First-principles data

Pd6 Sc1 Ta1 (space group No. 123) by DFT (r2SCAN) => E_above_hull 10 meV/atom, cohesive energy 5.26 eV per atom, density of states at the Fermi level 0.24 per eV per atom, bare linear specific-heat coefficient γb 4.56 mJ/(mol K²), crystallographic density Dx 11.65 g/cm3, formation enthalpy with spin-orbit coupling -0.687 eV per atom
Ni7 Rh3 (space group No. 12), under biaxial strain of -2% in the (100) plane by PBEsol+DMFT => Sommerfeld coefficient γ 83.96 mJ/(mol K²)
Fe1 Ni1 V2 (space group No. 123) by DFT (r2SCAN) => E_above_hull 131 meV/atom, cohesive energy 4.70 eV per atom, density of states at the Fermi level 1.12 per eV per atom, bare linear specific-heat coefficient γb 10.56 mJ/(mol K²), crystallographic density Dx 7.21 g/cm3
Pd1 Rh1 (space group No. 141), uniaxial strain ∥ [001]: +1% by PBEsol+DMFT => Sommerfeld coefficient γ 10.650 mJ/(mol K²)
Cu₅Sn₄ with 2/15 substitution of Cu atoms by Ag by DFT (r2SCAN) => relative volume of formation -4.82 %, heat of formation (ΔH_form) -0.0113 eV/atom, energy above the convex hull of competing phases 0.035 eV/atom
Mg3 N3 W1 (space group No. 63) by DFT (r2SCAN) => Cv (T = 50 K) 13.3 J/(mol K), Cv (T = 100 K) 44.1 J/(mol K), Cv (T = 200 K) 100.8 J/(mol K), Cv (T = 298 K) 131.6 J/(mol K), Cv (T = 600 K) 161.0 J/(mol K), Cv (T = 1000 K) 169.4 J/(mol K)
TaVIr6Al4 (space group I4/mmm) by PBEsol+DMFT => Sommerfeld coefficient γ 14.33 mJ/(mol K²)
Al1 Ir1 Mn1 O6 (space group No. 163) by r2SCAN+U => E_above_hull 121 meV/atom, density of states at the Fermi level 0.26 per eV per atom, bare linear specific-heat coefficient γb 5.40 mJ/(mol K²), crystallographic density Dx 7.16 g/cm3, formation enthalpy with spin-orbit coupling -1.821 eV per atom
In1 Ni1 Sn1 (space group No. 160) by PBEsol+DMFT => Sommerfeld coefficient γ 5.094 mJ/(mol K²)
Cd2 Na14 O9 (space group No. 147) by DFT (r2SCAN) => vib. entropy (50 K) 38 J/(mol K), vib. entropy (100 K) 162 J/(mol K), vib. entropy (200 K) 432 J/(mol K), vib. entropy (298 K) 638 J/(mol K), vib. entropy (600 K) 1045 J/(mol K), vib. entropy (1000 K) 1358 J/(mol K)
Ag1 Mg6 Rh2 (space group No. 136) by DFT (r2SCAN) => E_above_hull 44 meV/atom, cohesive energy 2.97 eV per atom, density of states at the Fermi level 0.41 per eV per atom, bare linear specific-heat coefficient γb 8.73 mJ/(mol K²), crystallographic density Dx 4.89 g/cm3
Ag1 Au6 Ga1 (space group No. 123) by DFT (r2SCAN) => E_above_hull 44 meV/atom, cohesive energy 3.33 eV per atom, density of states at the Fermi level 0.32 per eV per atom, bare linear specific-heat coefficient γb 6.00 mJ/(mol K²), crystallographic density Dx 16.33 g/cm3, formation enthalpy with spin-orbit coupling -0.048 eV per atom
BiInIrO6 (space group P-31c) by DFT (r2SCAN) => E_above_hull 60 meV/atom, cohesive energy 4.36 eV per atom, density of states at the Fermi level 0.04 per eV per atom, bare linear specific-heat coefficient γb 0.90 mJ/(mol K²), crystallographic density Dx 8.43 g/cm3, formation enthalpy with spin-orbit coupling -1.104 eV per atom
FrMn5Te8 (space group C2/m) by r2SCAN+rVV10 => E_above_hull 26 meV/atom, density of states at the Fermi level 0.43 per eV per atom, bare linear specific-heat coefficient γb 14.3 mJ/(mol K²), crystallographic density Dx 6.34 g/cm3, formation enthalpy with spin-orbit coupling -0.571 eV per atom
Al1 B2 In1 O6 (space group No. 148) by r2SCAN, harmonic => edge wavenumber ratio ν_high/ν_low for the first gap in the r2SCAN lattice vibration spectrum (1 in the absence of a gap) 1.13, zero-point energy (r2SCAN) 106.2 meV/atom, DFT (r2SCAN) vibrational entropy at T = 298 K 121 J/(mol K)
Ni2CuIn2 (space group P-3m1) by PBEsol+DMFT => Sommerfeld coefficient γ 8.430 mJ/(mol K²)
Cu1 La3 S7 Sn1 (space group No. 173) by DFT (r2SCAN) => vib. entropy (50 K) 46 J/(mol K), vib. entropy (100 K) 136 J/(mol K), vib. entropy (200 K) 287 J/(mol K), vib. entropy (298 K) 394 J/(mol K), vib. entropy (600 K) 593 J/(mol K), vib. entropy (1000 K) 744 J/(mol K)
In1 Ni1 Pt1 Zr1 (space group No. 216) by DFT (r2SCAN) => E_above_hull 69 meV/atom, cohesive energy 5.28 eV per atom, density of states at the Fermi level 0.67 per eV per atom, bare linear specific-heat coefficient γb 6.32 mJ/(mol K²), crystallographic density Dx 11.32 g/cm3, formation enthalpy with spin-orbit coupling -0.667 eV per atom
Ir1 Ni1 Sb6 (space group No. 12) by r2SCAN+rVV10 => E_above_hull 36 meV/atom, cohesive energy 3.89 eV per atom, density of states at the Fermi level 0.39 per eV per atom, bare linear specific-heat coefficient γb 7.28 mJ/(mol K²), crystallographic density Dx 8.29 g/cm3, formation enthalpy with spin-orbit coupling -0.228 eV per atom
Ca2 Mg1 Ni4 Sb3 (space group No. 115) by DFT (r2SCAN) => E_above_hull 52 meV/atom, cohesive energy 3.75 eV per atom, density of states at the Fermi level 0.51 per eV per atom, bare linear specific-heat coefficient γb 12.0 mJ/(mol K²), crystallographic density Dx 6.12 g/cm3, formation enthalpy with spin-orbit coupling -0.532 eV per atom
La5 Ni2 (space group No. 15) by DFT (r2SCAN) => E_above_hull 2 meV/atom, cohesive energy 4.33 eV per atom, density of states at the Fermi level 1.05 per eV per atom, bare linear specific-heat coefficient γb 17.29 mJ/(mol K²), crystallographic density Dx 6.60 g/cm3
Au3 Ga4 La2 Pt1 (space group No. 115) by DFT (r2SCAN) => E_above_hull 27 meV/atom, cohesive energy 4.34 eV per atom, density of states at the Fermi level 0.49 per eV per atom, bare linear specific-heat coefficient γb 11.5 mJ/(mol K²), crystallographic density Dx 10.87 g/cm3, formation enthalpy with spin-orbit coupling -0.837 eV per atom
Mn1 Ni1 O4 Zn1 (space group No. 95) by a learned potential, harmonic, on a structure that the potential relaxed and DFT didn't => first phononic band gap edge ratio from a machine-learned interatomic potential (upper/lower, 1 when there is no gap) 1, zero-point energy from a machine-learned potential 72.2 meV/atom, vibrational entropy at 298 K from a machine-learning potential 114.8 J/(mol K)
Ba1 Pt5 Sn3 (space group No. 63) by DFT (r2SCAN) => E_above_hull 44 meV/atom, cohesive energy 5.12 eV per atom, density of states at the Fermi level 0.37 per eV per atom, bare linear specific-heat coefficient γb 7.92 mJ/(mol K²), crystallographic density Dx 12.46 g/cm3, formation enthalpy with spin-orbit coupling -0.605 eV per atom
Co6 Ni1 Rh1 (space group No. 25) by PBEsol+DMFT => Sommerfeld coefficient γ 114.40 mJ/(mol K²)
C15 Pr12 Re5 (space group No. 189) by DFT (r2SCAN) (remark: 4f levels left out) => E_above_hull 0.0 meV/atom, density of states at the Fermi level 0.21 per eV per atom, bare linear specific-heat coefficient γb 15.7 mJ/(mol K²), crystallographic density Dx 8.09 g/cm3, formation enthalpy with spin-orbit coupling -0.355 eV per atom
Sr2YAlS5 (space group Cmc21) by DFT (r2SCAN) => vib. entropy (50 K) 26.1 J/(mol K), vib. entropy (100 K) 86.4 J/(mol K), vib. entropy (200 K) 195.3 J/(mol K), vib. entropy (298 K) 272.7 J/(mol K), vib. entropy (600 K) 422.1 J/(mol K), vib. entropy (1000 K) 534.6 J/(mol K)
Cl1 Mo1 O4 Tb1 (space group No. 12) by DFT (r2SCAN) => Cv (T = 50 K) 34.3 J/(mol K), Cv (T = 100 K) 77.0 J/(mol K), Cv (T = 200 K) 119.0 J/(mol K), Cv (T = 298 K) 137.9 J/(mol K), Cv (T = 600 K) 161.0 J/(mol K), Cv (T = 1000 K) 169.4 J/(mol K)
N1 O1 Ti3 (space group No. 161) by DFT (r2SCAN) => E_above_hull 51 meV/atom, cohesive energy 6.28 eV per atom, density of states at the Fermi level 0.58 per eV per atom, bare linear specific-heat coefficient γb 6.85 mJ/(mol K²), crystallographic density Dx 5.19 g/cm3
Ni6SnSi (space group P4/mmm) by DFT (r2SCAN) => E_above_hull 15 meV/atom, cohesive energy 4.75 eV per atom, density of states at the Fermi level 0.48 per eV per atom, bare linear specific-heat coefficient γb 9.04 mJ/(mol K²), crystallographic density Dx 9.03 g/cm3, formation enthalpy with spin-orbit coupling -0.270 eV per atom
Pd2 S1 Se1 (space group No. 115) by DFT (r2SCAN) => lowest optical phonon frequency at Γ (imaginary shown as negative) 99.15 1/cm, orientation-averaged linear thermal expansion coefficient αL(300 K) 4.953 ppm/K, Grüneisen constant γ at 300 K 0.732, isobaric heat capacity at 300 K 91.88 J/(mol K), entropy at 298.15 K 127.04 J/(mol K)
K3 Na1 O6 Rh2 (space group No. 12) by DFT (r2SCAN) => E_above_hull 3 meV/atom, cohesive energy 3.95 eV per atom, density of states at the Fermi level 0.06 per eV per atom, bare linear specific-heat coefficient γb 1.6 mJ/(mol K²), crystallographic density Dx 4.70 g/cm3